DFT results

Task: estimate the r2SCAN meta-GGA result for tetragonal AgCoLa₂N (space group #123).
Answer: perceptual lightness L* 76, color coordinate a* -1, colour coordinate b* 5 and chroma C* 5

Q: What does r²SCAN+rVV10 give for Eu3CdO (space group Pm-3m)?
A: The perceptual lightness L* is 70, the color coordinate a* is -2, the colour coordinate b* is 1 and the chroma C* is 2.

Q: What does r2SCAN meta-GGA give for AuSb (space group Fm-3m)?
A: The perceptual lightness L* is 90, the color coordinate a* is 4, the colour coordinate b* is -5 and the chroma C* is 7.

Q: What does r2SCAN meta-GGA give for Sc5Si6 (space group Cmmm)?
A: The perceptual lightness L* is 76, the color coordinate a* is 1, the colour coordinate b* is 5 and the chroma C* is 5.